According to r2SCAN meta-GGA, Ce2Fe2O5S2 (space group No. 139) has a Neel temperature of 463 K, a mean field temperature of 1530 K, a Curie Weiss temperature of -1680 K, a magnon bandwidth of 155 meV and a fastest magnon speed of 40 km/s. At the r²SCAN+U level, Ag2EuSe4Si (space group No. 23) shows a Neel temperature of 5.5 K, a mean field temperature of 7.3 K, a Curie Weiss temperature of -7.7 K, a magnon bandwidth of 0.57 meV and a fastest magnon speed of 0.32 km/s. At the r²SCAN+U level, CoMgO3 (space group No. 2) shows a Neel temperature of 21 K, a mean field temperature of 35 K, a Curie Weiss temperature of -31 K, a magnon bandwidth of 20 meV, a fastest magnon speed of 7.3 km/s and a slowest magnon speed of 2.6 km/s.